Calculated properties

compound	space group	functional	density of states within about 0.2 eV of the Fermi level [states/eV per atom]	spin polarisation near the Fermi level [%]	largest spin moment on one atom [μB]
PdFe3B2	Fmm2, no. 42	HISS	0.270	-11.73	3.258